Computed values

- Mg2Ag4ZnGa2 (C2/m, no. 12): r²SCAN color coordinate L* 91, a* coordinate in CIELAB color space 0.00, color parameter b* 2, CIE 1976 a,b chroma 2
- V2MoCr3 (Cmmm, no. 65): r²SCAN color coordinate L* 81, a* coordinate in CIELAB color space -2, color parameter b* -1, CIE 1976 a,b chroma 2
- Ti2TaPtN (P4/mmm, no. 123): r²SCAN color coordinate L* 78, a* coordinate in CIELAB color space 0.00, color parameter b* 2, CIE 1976 a,b chroma 2
- NiAgAu2 (P4/mmm, no. 123): r²SCAN color coordinate L* 83, a* coordinate in CIELAB color space 0.00, color parameter b* 5, CIE 1976 a,b chroma 5
- VWC (P3m1): r²SCAN color coordinate L* 76, a* coordinate in CIELAB color space 4, color parameter b* -2, CIE 1976 a,b chroma 4
- Sc2Ni5B4 (C2, no. 5): r²SCAN color coordinate L* 77, a* coordinate in CIELAB color space 0.00, color parameter b* 7, CIE 1976 a,b chroma 7
- La2Pd4InSn3 (P-4m2): r²SCAN color coordinate L* 77, a* coordinate in CIELAB color space -2, color parameter b* 21, CIE 1976 a,b chroma 21
- Sc5Sn (Cmmm, no. 65): r²SCAN color coordinate L* 75, a* coordinate in CIELAB color space 2, color parameter b* 5, CIE 1976 a,b chroma 5